Calculations on In3S4 [Fd-3m] with r2SCAN+rVV10 yield a shear modulus of 11 GPa and a Young's modulus of 30 GPa.
With r2SCAN meta-GGA, we obtain for MgRuTeO6 [P42nm] a shear modulus of 107 GPa, a Young's modulus of 272 GPa, a Poisson ratio of 0.27, a density of 5.95 g/cm³, a hydrostatic bulk modulus of 195 GPa and a universal anisotropy index of 1.3.
Calculations on La2CoScO6 [Fm-3m] with r2SCAN+U yield a shear modulus of 108 GPa, a Young's modulus of 274 GPa, a Poisson ratio of 0.27, a density of 6.68 g/cm³, a hydrostatic bulk modulus of 197 GPa and a universal anisotropy index of 0.41.
Calculations on Sr3Ga2Si2 [Immm] with r2SCAN meta-GGA yield a shear modulus of 36 GPa and a Young's modulus of 86 GPa.
With r2SCAN meta-GGA, we obtain for Sc8RhZn2 [C2/m] a shear modulus of 30.8 GPa, a Young's modulus of 80.9 GPa, a Poisson ratio of 0.32, a density of 4.27 g/cm³, a hydrostatic bulk modulus of 73.0 GPa and a universal anisotropy index of 1.1.
Calculations on YRh3 [R-3m] with r2SCAN meta-GGA yield a shear modulus of 58.0 GPa, a Young's modulus of 157 GPa, a Poisson ratio of 0.35, a density of 9.65 g/cm³, a hydrostatic bulk modulus of 180 GPa and a universal anisotropy index of 1.4.
With r2SCAN+U, we obtain for TaVO4 [Pmm2] a shear modulus of 97 GPa and a Young's modulus of 254 GPa.
With r2SCAN meta-GGA, we obtain for NbV4Mn5 [P4/mmm] a shear modulus of 79.2 GPa, a Young's modulus of 190 GPa, a Poisson ratio of 0.20, a density of 6.90 g/cm³, a hydrostatic bulk modulus of 104 GPa and a universal anisotropy index of 0.04.
Calculations on Cd4BeTe5 [I-4] with r2SCAN meta-GGA yield a shear modulus of 18 GPa and a Young's modulus of 46 GPa.
Calculations on Y6PtTe2 [P-62m] with r2SCAN+rVV10 yield a shear modulus of 32.6 GPa, a Young's modulus of 84.0 GPa, a Poisson ratio of 0.29, a density of 6.74 g/cm³, a hydrostatic bulk modulus of 66.1 GPa and a universal anisotropy index of 0.94.
With r2SCAN meta-GGA, we obtain for CoCu6Ga3 [P4/mmm] a shear modulus of 39 GPa and a Young's modulus of 108 GPa.
Calculations on sodium octafluoroprotactinate(V) (Na3PaF8) [I4/mmm] with r2SCAN meta-GGA yield a shear modulus of 24.5 GPa, a Young's modulus of 62.9 GPa, a Poisson ratio of 0.29, a density of 4.72 g/cm³, a hydrostatic bulk modulus of 48.8 GPa and a universal anisotropy index of 0.86.
Calculations on Co3Ga3Ge [R-3m] with r2SCAN meta-GGA yield a shear modulus of 76.3 GPa, a Young's modulus of 198 GPa, a Poisson ratio of 0.30, a density of 8.40 g/cm³, a hydrostatic bulk modulus of 163 GPa and a universal anisotropy index of 0.50.
Calculations on CaMnTeO6 [P-31c] with r2SCAN+U yield a shear modulus of 61.2 GPa, a Young's modulus of 156 GPa, a Poisson ratio of 0.28, a density of 4.74 g/cm³, a hydrostatic bulk modulus of 106 GPa and a universal anisotropy index of 0.85.
Calculations on LiMnAs [P4/nmm] with r2SCAN+rVV10 yield a shear modulus of 33 GPa and a Young's modulus of 79 GPa.
Calculations on V4O9 [Pnma] with r2SCAN meta-GGA yield a shear modulus of 48.1 GPa and a Young's modulus of 127 GPa.
Calculations on Eu2Cu6P5 [I4/mmm] with r2SCAN meta-GGA yield a shear modulus of 58.2 GPa, a Young's modulus of 147 GPa, a Poisson ratio of 0.27, a density of 7.01 g/cm³, a hydrostatic bulk modulus of 106 GPa and a universal anisotropy index of 0.36.
With r2SCAN meta-GGA, we obtain for SrCaZnF6 [P-31c] a shear modulus of 24.1 GPa, a Young's modulus of 64.4 GPa, a Poisson ratio of 0.34, a density of 3.66 g/cm³, a hydrostatic bulk modulus of 62.3 GPa and a universal anisotropy index of 1.5.
With r2SCAN meta-GGA, we obtain for RhPtGa [Pnma] a shear modulus of 69 GPa and a Young's modulus of 188 GPa.
Calculations on YNiPtGa [P63mc] with r2SCAN meta-GGA yield a shear modulus of 42.4 GPa, a Young's modulus of 113 GPa, a Poisson ratio of 0.33, a density of 9.75 g/cm³, a hydrostatic bulk modulus of 107 GPa and a universal anisotropy index of 0.15.
With r2SCAN+U, we obtain for AlNb7V7AsO32 [P1] a shear modulus of 104 GPa and a Young's modulus of 271 GPa.
With r2SCAN+rVV10, we obtain for Cu2CdGeSe3S [Cm] a shear modulus of 25 GPa and a Young's modulus of 68 GPa.
With r2SCAN meta-GGA, we obtain for Gd2AlO3N [I4mm] a shear modulus of 122 GPa and a Young's modulus of 304 GPa.
Calculations on YRhPt4 [Cmmm] with r2SCAN meta-GGA yield a shear modulus of 85.4 GPa, a Young's modulus of 225 GPa, a Poisson ratio of 0.32, a density of 15.2 g/cm³, a hydrostatic bulk modulus of 206 GPa and a universal anisotropy index of 0.19.
Calculations on WCo3 [I4/mmm] with r2SCAN meta-GGA yield a shear modulus of 136 GPa, a Young's modulus of 351 GPa, a Poisson ratio of 0.29, a density of 13 g/cm³, a hydrostatic bulk modulus of 277 GPa and a universal anisotropy index of 1.3.
With r2SCAN+rVV10, we obtain for La7CuBr12 [R-3] a shear modulus of 10 GPa and a Young's modulus of 27 GPa.
With r2SCAN+rVV10, we obtain for Rb3(SH)S [P21/c] a shear modulus of 6 GPa and a Young's modulus of 17 GPa.
Calculations on NdMn2Si2 [I4/mmm] with r2SCAN meta-GGA yield a shear modulus of 69.3 GPa, a Young's modulus of 166 GPa, a Poisson ratio of 0.20, a density of 5.80 g/cm³, a hydrostatic bulk modulus of 91.5 GPa and a universal anisotropy index of 0.06.
Calculations on YGa6Al [P4/mmm] with r2SCAN meta-GGA yield a shear modulus of 21.2 GPa, a Young's modulus of 57.7 GPa, a Poisson ratio of 0.36, a density of 6.04 g/cm³, a hydrostatic bulk modulus of 67.7 GPa and a universal anisotropy index of 3.7.
With r2SCAN+U, we obtain for ScMo2O6 [P21] a shear modulus of 95.6 GPa, a Young's modulus of 250 GPa, a Poisson ratio of 0.31, a density of 5.28 g/cm³, a hydrostatic bulk modulus of 214 GPa and a universal anisotropy index of 1.5.
Calculations on lithium thiocyanate (LiSCN) [Pnma] with r2SCAN+rVV10 yield a shear modulus of 15 GPa and a Young's modulus of 38 GPa.
Calculations on monoclinic zirconium dioxide [P21/c] with r2SCAN+rVV10 yield a shear modulus of 93 GPa and a Young's modulus of 237 GPa. When it is measured, the shear modulus is 96.3 GPa (monoclinic, polycrystal, 298 K) and the Young's modulus is 241 GPa (monoclinic).